Computed values

With GGA-PBEsol, we obtain for CsNbCl6 (cesium hexachloroniobate(V)) (R-3) (remark: doubtful: two programs disagree under PBEsol) a unit cell volume (hexagonal axes) of 679.2 Å³, a number of formula units Z of 3 and a volume per atom of 28.30 Å³.
Calculations on Ba2ClSb (R-3m) with r2SCAN+rVV10 yield a unit cell volume (hexagonal axes) of 467.2 Å³ and a number of formula units Z of 3.
With r²SCAN, we obtain for AgMg2GaS4 (I-42m) a volume of the unit cell of 353.8 Å³ and a number of formula units Z of 2.
With AM05, we obtain for Cu2Li3O4 (C2/m) (remark: doubtful) a unit-cell volume of 173.1 Å³, a number of atoms in the cell of 18 and a volume per atom of 9.617 Å³.